DFT results

Sc2SiTe [#166], +1% biaxial strain in the (10-10) plane / HSE06 hybrid DFT / N(E) within ~0.2 eV of E_F: 0.116 states/eV per atom / total energy per atom referenced to zero strain: 1.933 meV per atom / average in-plane normal stress (+ tensile, − compressive): 1.345 GPa
TaPt2Pd [#59], +1.6% biaxial strain in the (001) plane, other dimensions held / vdW-DF-C09 / N(E) within ~0.2 eV of E_F: 0.457 states/eV per atom
VFeCoZn [#216] / DFT (PBEsol) / N(E) within ~0.2 eV of E_F: 0.302 states/eV per atom / Fermi-surface average of v_F: 1.955 10⁵ m/s / G_Hill: 109.1 GPa / VRH-averaged elastic modulus E: 283.4 GPa / single-crystal elastic constant C11: 345.3 GPa / single-crystal elastic constant C12: 180.4 GPa
(110) Nb4Mo3Cr surface [#123], 4.5 Å film / HSE12 / N(E) within ~0.2 eV of E_F: 0.531 states/eV per atom / spin polarization ratio near the Fermi energy: 2.87 % / highest spin magnetic moment among all atomic sites: 3.133 μB
VPd7 [#139], +2% uniaxial strain along [110] / rVV10 / N(E) within ~0.2 eV of E_F: 1.024 states/eV per atom
NbW3Mo [Fmm2], (010) surface, 9.0 Å film / rev-vdW-DF2 / N(E) within ~0.2 eV of E_F: 0.814 states/eV per atom
ZrCoZn [#63], -1.6% uniaxial strain along [001] / DFT-LDA / N(E) within ~0.2 eV of E_F: 0.591 states/eV per atom / total energy per atom referenced to zero strain: 1.856 meV per atom / σ_uniaxial (tensile > 0): -2.563 GPa
TiCuAl3 [#156] / DFT (PBEsol) / N(E) within ~0.2 eV of E_F: 0.605 states/eV per atom / G_Hill: 49.70 GPa / VRH-averaged elastic modulus E: 128.2 GPa / single-crystal elastic constant C11: 164.2 GPa / single-crystal elastic constant C12: 78.07 GPa / single-crystal elastic constant C13: 57.68 GPa
LaY2Cd [P4/mmm] / r2SCAN meta-GGA / N(E) within ~0.2 eV of E_F: 1.282 states/eV per atom / Fermi-surface average of v_F: 2.651 10⁵ m/s / unscreened plasma energy averaged over polarisation directions: 3.489 eV / in-plane Drude plasma frequency: 3.766 eV / ω_p ∥ c: 2.856 eV / ρ_0λ averaged over transport directions: 14.81 10⁻¹⁶ Ω m²
TiSe2 [#194] / GFN1-xTB (tight binding) (remark: doubtful: it relaxed to a cell whose proportions differ from the given one's by over 8%) / N(E) within ~0.2 eV of E_F: 1.672 states/eV per atom
Hf4AlC2As [#187], on the lattice of Hf4InC2As / r2SCAN meta-GGA / N(E) within ~0.2 eV of E_F: 0.394 states/eV per atom
Zr3S3Se2Te [#156] / TM / N(E) within ~0.2 eV of E_F: 0.195 states/eV per atom
MgRuIn [#38], -3.6% biaxial strain in the (001) plane / r2SCAN meta-GGA (remark: doubtful: the average over energy may be far from the value at the Fermi level itself, and can even change the other way) / N(E) within ~0.2 eV of E_F: 0.385 states/eV per atom
rutile-type IrO2, +2% uniaxial strain along [100] / vdW-DF-cx / N(E) within ~0.2 eV of E_F: 0.487 states/eV per atom / total energy per atom referenced to zero strain: 0.936 meV per atom / σ_uniaxial (tensile > 0): 1.429 GPa
BaPdSnSi2 [#107], +3% shear strain between [001] and [110] / WC / N(E) within ~0.2 eV of E_F: 0.366 states/eV per atom
TaNbRh6 [#123], -4.5% biaxial strain in the (001) plane / MS1 / N(E) within ~0.2 eV of E_F: 0.445 states/eV per atom / total energy per atom referenced to zero strain: 108.3 meV per atom / average in-plane normal stress (+ tensile, − compressive): -28.53 GPa
TiIr5P [P4/mmm] / DFT (PBEsol) / N(E) within ~0.2 eV of E_F: 0.512 states/eV per atom / G_Hill: 163.1 GPa / VRH-averaged elastic modulus E: 416.8 GPa / single-crystal elastic constant C11: 497.7 GPa / single-crystal elastic constant C12: 223.2 GPa / single-crystal elastic constant C13: 215.3 GPa
Pd4Au5, film with its surfaces parallel to the (001) planes, about 12 Å thick ({100} on the underlying cubic axes), with Zn for the outermost Au / HSE06 hybrid DFT / N(E) within ~0.2 eV of E_F: 0.267 states/eV per atom
Rh3Sn [#221] / rev-vdW-DF2 / N(E) within ~0.2 eV of E_F: 1.091 states/eV per atom / Fermi-surface average of v_F: 3.126 10⁵ m/s
SrIn8 [#139] / r²SCAN+D4 / N(E) within ~0.2 eV of E_F: 0.420 states/eV per atom
V4W [#166] / EV93 / N(E) within ~0.2 eV of E_F: 1.426 states/eV per atom
PtNi6Au [#123] / DFT (PBEsol) / N(E) within ~0.2 eV of E_F: 1.596 states/eV per atom / spin polarization ratio near the Fermi energy: -72.33 % / highest spin magnetic moment among all atomic sites: 0.618 μB
Ge6SiC [R3m], +1% uniaxial strain along [0001], other dimensions held / r²SCAN+rVV10 / N(E) within ~0.2 eV of E_F: 0.059 states/eV per atom / total energy per atom referenced to zero strain: 1.256 meV per atom / σ_uniaxial (tensile > 0): 2.033 GPa
ScNi2P2 [#164] / WC (remark: doubtful: the average over energy may be far from the value at the Fermi level itself, and can even change the other way) / N(E) within ~0.2 eV of E_F: 0.768 states/eV per atom
CsRb3Cu2Sn2 [Pm], +1% biaxial strain in the (010) plane, other dimensions held / DFT (PBEsol) / N(E) within ~0.2 eV of E_F: 0.708 states/eV per atom / total energy per atom referenced to zero strain: 0.568 meV per atom / average in-plane normal stress (+ tensile, − compressive): 0.297 GPa
ZrTi2AgN [#123], -1% uniaxial strain along [110] / r²SCAN+D3(BJ)+SOC / N(E) within ~0.2 eV of E_F: 0.793 states/eV per atom / total energy per atom referenced to zero strain: 1.202 meV per atom / σ_uniaxial (tensile > 0): -2.493 GPa
Sr2YS3 [P-3m1] / HSE06 hybrid DFT / N(E) within ~0.2 eV of E_F: 0.223 states/eV per atom
Y2AsTe [R-3m] / optB86b-vdW (remark: doubtful) / N(E) within ~0.2 eV of E_F: 0.393 states/eV per atom / Fermi-surface average of v_F: 5.845 10⁵ m/s
(001) AgCu surface [#11], 12.0 Å film / GAM / N(E) within ~0.2 eV of E_F: 0.293 states/eV per atom
Zr4InB2Se [#187] / HSE06 hybrid DFT / N(E) within ~0.2 eV of E_F: 0.366 states/eV per atom
MnPt7 [#65] / DFT (PBEsol) / N(E) within ~0.2 eV of E_F: 1.218 states/eV per atom / spin polarization ratio near the Fermi energy: 21.74 % / highest spin magnetic moment among all atomic sites: 3.619 μB
CaCu2InS4 [#121] / r²SCAN+D3(BJ) / N(E) within ~0.2 eV of E_F: 0.296 states/eV per atom